Calculated properties

Crystal & Space group & Case & Theory & Remark & (S²σ/τ)_max at room temperature [×10¹⁰ W/(m K² s)] & (S²σ/τ)_max at T = 600 K [×10¹⁰ W/(m K² s)] & (S²σ/τ)_max at T = 900 K [×10¹⁰ W/(m K² s)] \\
\hline
La2Zn6Ge3 & P-62m, #189 & hole-type charge carriers & r2SCAN + spin-orbit coupling & The undoped crystal's own electrons and holes change the coefficient by 10 μV/K or more up to 10²⁰ per cm³ at 300 K, up to 10²⁰ at 600 K and up to 10²¹ at 900 K, and the second set's often at heavier doping and lower temperature too. Those values, of which some even have their sign reversed, hang on the overlap, and on giving electrons and holes the same relaxation time. r2SCAN can close a real gap. HSE06 gives these bands no gap & 8.7 & 22 & 25 \\